Simulation summary

C16H20AuN4NaO4S6 in P-1 by r²SCAN+rVV10 => calculated lowest direct energy gap with spin–orbit effects 1.53 eV
PbSe in P6_3/mmc by r²SCAN => lattice parameter a 4.274 Å, c 7.558 Å, mass density 7.950 g cm⁻³, mean NN distance 3.108 Å, average distance from Se to its 6 nearest neighbors 3.108 Å; vs measured: PbSe (clausthalite, cubic, Fm-3m): density = 8.1 g/cm³ (single crystal)
FePd5(010) slab in Cmmm, 17.2 Å film by r²SCAN (remark: doubtful: it includes the strain energy of another functional's geometry) => surface energy σ 1.6 J/m²
Fe(N2H5)2(SO4)2 in P-1 by r²SCAN+U+rVV10 => elastic modulus c24 -5.1 GPa, elastic modulus c25 2.5 GPa, elastic modulus c26 4.5 GPa, elastic modulus c34 -6.0 GPa, elastic modulus c35 1.0 GPa, elastic modulus c36 -4.1 GPa